DFT results

[r2SCAN] Ru2LaSrSi2 (space group P4mm): La NQCC (absolute value) = 5.72 MHz, maximum lanthanum nuclear quadrupole resonance (NQR) frequency = 1.23 MHz, Vzz at the Ru nucleus = 6.91 ×10²¹ V/m², asymmetry parameter of the electric field gradient at Ru = 0.21, Ru NQCC (absolute value) = 76.8 MHz, maximum ruthenium nuclear quadrupole resonance (NQR) frequency = 22.8 MHz
[HSE06] Pt2HfSr (space group P4/mmm): enthalpy of formation = -1.02 eV/atom
[r2SCAN] gadolinium titanate pyrochlore: paramagnetic Curie temperature θp = -18 K; vs experiment: Curie-Weiss temperature -10 K (pyrochlore, magnetic susceptibility)
[r2SCAN+U] maricite sodium cobalt phosphate: highest spin moment in any atom-centred sphere = 2.59 Bohr magnetons, average spin splitting in the highest 1 eV of occupied states = 0.015 eV, splitting between spin-up and spin-down bands averaged over the bottom 1 eV of empty states = 0.004 eV, ΔE (lowest non-altermagnetic order minus lowest altermagnetic order) = 0.8 meV per magnetic atom
[r2SCAN+rVV10] SiCH2Cl3 (space group P2_1/c): stiffness coefficient c44 = 8.6 GPa, stiffness coefficient c55 = 3.5 GPa, stiffness coefficient c66 = 3.6 GPa, stiffness coefficient c15 = -0.6 GPa, stiffness coefficient c25 = 0.4 GPa, stiffness coefficient c35 = 0.0 GPa
[r2SCAN] ordered Mg1.5Zn0.5Cu (space group P4/mmm): DOS(EF) = 0.28 per eV per atom
[r2SCAN] OsMgB2 (space group Pnma), (112) surface: specific surface energy = 2.01 J/m^2
[r2SCAN+rVV10] Ca8SrSb6 (space group R-3), (10-10) surface, Ca8SrSb6 termination above Ca8SrSb6, from the bulk band edges: surface ionization potential = 3.93 eV